Calculated properties

Crystal & Symmetry & Functional & Remark & Total magnetic moment [μB/formula unit] \\
\hline
LuSeF & Pmmn & r²SCAN+D4 & - & 0.00 \\
RbMg2Sb2H & P3m1 & PBE & - & 0.00 \\
RbCuMnTeS & C2221 & HSE06 & not the ground state & 5.0 \\
CaRe2Si2 & I4/mmm & r²SCAN+rVV10 & - & 0.00 \\